PtIn2 (Fm-3m) by r2SCAN+SOC -> unit-cell volume 262.1 Å³, number of formula units Z 4, volume per atom 21.84 Å³
NbPtSe2Te2 (P-3m1) by rVV10 -> volume of the conventional unit cell 150.6 Å³, number of atoms in the cell 6, volume per atom 25.10 Å³
Hf2InC (R3m) by DFT-r2SCAN -> unit cell volume (hexagonal axes, 12 atoms) 211.4 Å³
Cs4FeRuO6 (Amm2) by r2SCAN+U -> volume of the unit cell 478.8 Å³, number of atoms in the cell 24
ZrNbC (P-62m) by SCAN+rVV10 -> unit cell volume (Z = 3) 126.3 Å³
Ru2CoPdSi8 (R3m) by DFT-PBEsol -> conventional cell volume (hexagonal axes) 517.9 Å³, number of formula units Z 3
CuGeO3 (C2/m) by HSE06+D3 (remark: not the ground state) -> unit-cell volume 232.4 Å³, number of atoms in the cell 20
ErMgGa (P-62m) by DFT-r2SCAN -> cell volume V 195.8 Å³, number of formula units Z 3
Heusler ZrPd2In by SevenNet-l3i5 (machine-learned potential) -> unit cell volume 292.6 Å³, number of atoms in the cell 16
CoNi (P4/mmm) by PET-OMat-S (machine-learned potential) -> unit cell volume 64.80 Å³, number of formula units Z 3
YMn6Sn4Ge2 (P6/mmm) by DFT-PBE -> unit-cell volume (Z = 1) 215.3 Å³, volume per atom 16.56 Å³
Ga2Se2Te (I41md) by DFT-HSE06 -> unit-cell volume 590.6 Å³, number of atoms in the cell 20
ω-Ta by DFT-PBE -> unit-cell volume (3 atoms) 55.70 Å³
Ti2CN (P4/mmm) by DFT-r2SCAN -> unit cell volume (4 atoms) 39.11 Å³
Sr3AuN (Pm-3m) by TM -> volume of the unit cell 136.9 Å³, number of formula units Z 1
MgGeTeO6 (P-31c) by DFT-r2SCAN -> unit-cell volume 193.9 Å³, number of formula units Z 2, volume per atom 10.77 Å³
theta-Al2O3 (C2/m) by DFT-PBE -> conventional cell volume (20 atoms) 193.0 Å³
Pt2B (P63/mmc) by BLYP -> cell volume V (Z = 2) 82.80 Å³
PdAg3Cu2Sn2 (Pm) by DFT-PBE -> unit cell volume 138.7 Å³, number of formula units Z 1, volume per atom 17.33 Å³
CdZn3O4 (P3m1) by DFT-r2SCAN -> unit cell volume 102.7 Å³, number of formula units Z 1, volume per atom 12.84 Å³
NaMnVF6 (P42nm) by DFT-r2SCAN -> unit cell volume 228.1 Å³, number of formula units Z 2, volume per atom 12.67 Å³
UO3 (P6/mmm) by rVV10 -> volume of the unit cell (4 atoms) 56.28 Å³
Ge7C (P-43m) by GFN1-xTB (tight binding) -> unit-cell volume 170.1 Å³, number of formula units Z 1, volume per atom 21.26 Å³
Cd5HgS6 (P3m1) by DFT-PBEsol -> unit-cell volume 297.8 Å³, number of atoms in the cell 12, volume per atom 24.82 Å³